Simulation summary

mBEEF predicts that Fe4WCrTi6 [I4/mmm, no. 139] (remark: doubtful: it includes the strain energy of another functional's geometry) has a ΔHf of -0.19 eV atom⁻¹.
r2SCAN + spin-orbit coupling predicts that VNi12As3 [P4/mmm] has a magnetocrystalline anisotropy energy per unit volume of 0.23 MJ/m³, a magnetocrystalline anisotropy energy of 0.031 meV per magnetic atom, a μ₀H_K of 2.7 T, a magnetic hardness parameter √(K/(μ₀M_s²)) of 2.50, an upper bound on (BH)_max of 9 kJ/m³ and a spin-only saturation magnetization μ₀M_s of 0.21 T.